With the RPA on a second structure type (on r²SCAN's orbitals), we obtain for AgI (space group F-43m) (type: rock salt) a RPA total energy of the NaCl-type polymorph relative to this structure of 36 meV/atom and an abs(E_RPA − E_RPA(rock salt)) of 36 meV/atom.